First-principles data

According to r2SCAN, Ta5ZrC6 in P-3m1 has a unit-cell volume of 136.7 Å³, a number of formula units Z of 1 and a volume per atom of 11.39 Å³. At the PBEsol level, AuIn2 in Fm-3m shows a unit-cell volume (12 atoms) of 279.2 Å³. At the r2SCAN level, SnAgAu2 in R3m shows a unit-cell volume (hexagonal axes) of 256.2 Å³, a number of formula units Z of 3 and a volume per atom of 21.35 Å³. At the r2SCAN level, Hf3CsN4 in P63/mmc shows a unit-cell volume of 229.1 Å³ and a number of atoms in the cell of 16. At the PBE level, Co3Pd in Pm-3m shows a unit-cell volume (4 atoms) of 48.83 Å³. At the SG4 level, CdMgBa in P-6m2 shows a unit-cell volume (3 atoms) of 95.34 Å³. At the r2SCAN level, Ba3(BO3)As in P63/mmc shows a unit-cell volume of 369.1 Å³ and a number of formula units Z of 2. At the r2SCAN level, Al2GaScO6 in R3m shows a unit-cell volume (hexagonal axes, 30 atoms) of 301.5 Å³. At the r²SCAN+rVV10 level, PdC in P-1 shows a unit-cell volume (Z = 36) of 854.6 Å³ and a volume per atom of 11.87 Å³. According to PBEsol, Ga6Cr6Mn in Immm has a unit-cell volume (26 atoms) of 355.2 Å³. According to LDA, Ag3K3P2 in R-3m has a unit-cell volume (hexagonal axes) of 583.1 Å³ and a number of atoms in the cell of 24. At the HSEsol level, Al2Zn2Se5 in Cc shows a unit-cell volume (Z = 4) of 838.1 Å³. At the r2SCAN level, Ga2Nb2ZrHf in I4mm shows a unit-cell volume of 223.3 Å³ and a number of formula units Z of 2. At the PET-OMAD-S (machine-learned potential) level, ZnNiLa2S6 in R-3 shows a unit-cell volume (hexagonal axes, Z = 3) of 574.0 Å³ and a volume per atom of 19.13 Å³. At the PBE level, Ti3NbO8 in P2/m shows a unit-cell volume of 132.2 Å³, a number of atoms in the cell of 12 and a volume per atom of 11.02 Å³. According to r2SCAN, ordered Si0.625Ge0.375O2 in P1 has a unit-cell volume (24 atoms) of 290.7 Å³. At the r2SCAN level, SnC in P63mc shows a unit-cell volume (12 atoms) of 192.9 Å³. At the rev-vdW-DF2 level, HfZrMoS6 in P312 (remark: doubtful: the cells may be in different spin or electronic states, so their differences needn't come from the stated change) shows a unit-cell volume (Z = 1) of 181.3 Å³. According to r²SCAN+D3(BJ), Li2TlSb in Fm-3m has a unit-cell volume (16 atoms) of 338.2 Å³. According to r²SCAN+rVV10, La2SrSe4 in I-42d has a unit-cell volume (28 atoms) of 758.2 Å³ and a volume per atom of 27.08 Å³. At the PET-MAD-S 1.6+D3(BJ) (machine-learned potential) level, TiHfS4 in C2/m shows a unit-cell volume of 248.0 Å³ and a number of formula units Z of 2. At the PBEsol level, Au8La2SrBa in Immm shows a unit-cell volume of 595.4 Å³, a number of atoms in the cell of 24 and a volume per atom of 24.81 Å³. At the rev-vdW-DF2 level, HfLi2Br6 in P-31m shows a unit-cell volume (Z = 1) of 238.5 Å³ and a volume per atom of 26.50 Å³. According to PBEsol, ilmenite-type SnZnO3 in R-3 has a unit-cell volume (hexagonal axes) of 343.6 Å³ and a number of atoms in the cell of 30. According to PBE+D3(BJ), MoW2TaS8 in P3m1 has a unit-cell volume (Z = 1) of 212.4 Å³. At the r²SCAN+U+rVV10 level, FeNaBr4 in P212121 shows a unit-cell volume of 719.0 Å³ and a number of atoms in the cell of 24. According to PBEsol, PtIr in R-3m has a unit-cell volume (hexagonal axes, Z = 6) of 174.7 Å³. According to vdW-DF-cx, TiSiC2 in P63mc has a unit-cell volume (8 atoms) of 94.67 Å³. According to PBEsol, Sb2MnFeO6 in R3 (remark: not the ground state) has a unit-cell volume (hexagonal axes, 30 atoms) of 356.9 Å³. At the PBEsol level, AuIr2Y3 in P4/mmm shows a unit-cell volume (Z = 1) of 122.3 Å³ and a volume per atom of 20.39 Å³. At the r²SCAN+rVV10 level, Bi3Sn4 in I-43d shows a unit-cell volume (Z = 4) of 839.2 Å³. According to MACE-MPA-0 (machine-learned potential), AlScYN3 in Imm2 has a unit-cell volume (Z = 2) of 140.6 Å³.